r2SCAN predicts that Ag2MgGeS4 (space group #31) has a mean electron mass of 0.26 electron masses.
PBEsol gives TaW3GeSi7 (space group P4mm) an elastic constant C33 of 506.3 GPa, an elastic constant C44 of 206.2 GPa and a Poisson's ratio (Hill average) of 0.192.
r2SCAN gives Co6RhPd (space group #225) an energy of formation of 0.03 eV per atom.
CHGNet 0.3.0 (machine-learned potential) predicts that Ni4N (space group Pm-3m) (+2.4% biaxial strain in the (001) plane, other dimensions held) has a lowest optical phonon at the zone centre (negative if imaginary) of -164.7 cm⁻¹.
r2SCAN predicts that double perovskite Ba2DyTaO6 (space group #225) has an energy of formation of -3.48 eV per atom.
r2SCAN with hybrid band edges gives the Al0.5Si0.5O0.7N0.7/GaN heterojunction (remark: a learned potential made the glass) a hole barrier of 0.0760 eV.
HSE06 gives a native N interstitial (N_i) in amorphous Al3NO3 (remark: this method failed its lab check in oxides; a learned potential made the glass) a standard deviation over sites of the transition level above valence band (-1/-3) of 0.50 eV and a standard deviation over sites of the transition level above valence band (0/-3) of 0.33 eV.
r2SCAN+rVV10 gives Sn3F8 (space group #14) a volume of 15.0 Å³ per atom.
r2SCAN+U predicts that Y2MnO4(AsO4) (space group I-4m2) has a mean electron mass of 11.00 electron masses.
r2SCAN shifted to the HSE06 gap predicts that Ag2PS3 (space group #14) has an onset of direct absorption at 1 per μm of 3.12 eV, a calculated onset above band gap of 0.12 eV, an onset of direct absorption at 10 per μm of 3.57 eV, a direct absorption at 589 nm of 0.00 per μm and an efficiency of an ideal solar cell 0.5 μm thick by direct absorption of 3.2 %.
r2SCAN gives NaPuAs2O7 (space group #1) a distance to the next valence band of its spin of 0.02 eV.
r2SCAN predicts that AcZn2VN4 (space group #121) has an energy of formation of -0.83 eV per atom.